DFT results

MoPt2 (Immm)
functional: MEAM (force field)
volume of the conventional unit cell (Z = 2): 89.28 Å³

BaGe2IrPt (I-4m2)
functional: DFT-PBEsol
unit cell volume (Z = 2): 212.5 Å³

In2SSe (C2/c)
functional: r2SCAN+rVV10
unit cell volume: 769.3 Å³
number of formula units Z: 8
volume per atom: 24.04 Å³

SSeSn (C2/m)
functional: PBE+D3(BJ)
volume of the unit cell (Z = 4): 287.8 Å³

MnWN2 (Pbcm)
functional: DFT-r2SCAN
unit cell volume (16 atoms): 162.4 Å³

GaGe3In4Zn4 (P1)
functional: DFT-PBEsol
unit cell volume (12 atoms): 234.6 Å³

CaMg2 (P6_3/mmc)
functional: revPBE+D3
volume of the conventional unit cell (Z = 4): 319.8 Å³
volume per atom: 26.65 Å³

zinc-blende InP (F-43m)
functional: DFT-PBEsol
unit-cell volume: 203.1 Å³
number of atoms in the cell: 8

AuCuNi4Sn2 (Amm2)
functional: DFT-r2SCAN
volume of the conventional unit cell: 220.4 Å³
number of formula units Z: 2
volume per atom: 13.78 Å³

H3LiO6Se2 (Pc)
functional: MS2
unit cell volume: 265.7 Å³
number of atoms in the cell: 24

tetragonal BaO3Ti (P4mm)
functional: rVV10
cell volume V: 66.70 Å³
number of atoms in the cell: 5

FeHf4Si (P4/mcc)
functional: DFT-r2SCAN
unit cell volume: 222.5 Å³
number of atoms in the cell: 12

FeS (P6_3/mmc)
functional: r2SCAN+rVV10
remark: doubtful: a missing or small moment may come from starting with too little spin, or none
cell volume: 48.60 Å³
number of formula units Z: 2

InB7N8 (Amm2)
functional: rev-vdW-DF2
cell volume V: 311.9 Å³
number of formula units Z: 2

Nb3Sc2Si3 (Cmcm)
functional: DFT-r2SCAN
unit-cell volume (32 atoms): 554.6 Å³

BaSe2Te (P4mm)
functional: LAK
unit cell volume: 132.8 Å³
number of atoms in the cell: 4
volume per atom: 33.19 Å³

Ag3CsNa2Sb2 (R-3m)
functional: r2SCAN+rVV10
unit cell volume (hexagonal axes): 688.6 Å³
number of formula units Z: 3

ZrMo7 (Im-3m)
functional: DFT-r2SCAN
cell volume: 259.2 Å³
number of formula units Z: 2
volume per atom: 16.20 Å³

HfSn3O8 (P2)
functional: DFT-PBEsol
volume of the conventional unit cell: 143.9 Å³
number of formula units Z: 1

Co2FeTa2V (C2/m)
functional: DFT-r2SCAN
unit cell volume (Z = 2): 155.2 Å³
volume per atom: 12.93 Å³

Ag2CdSe4Sn (P2/m)
functional: DFT-r2SCAN
volume of the unit cell (8 atoms): 179.4 Å³

CsScBr3 (P63/mmc)
functional: r2SCAN+rVV10
volume of the conventional unit cell: 318.1 Å³
number of atoms in the cell: 10
volume per atom: 31.81 Å³

CaCo2H6La (Fm-3m)
functional: DFT-r2SCAN
unit cell volume: 374.0 Å³
number of atoms in the cell: 40

Ba5O12SrTe2 (I4_1/a)
functional: r2SCAN+rVV10
cell volume: 2605 Å³
number of formula units Z: 8
volume per atom: 16.28 Å³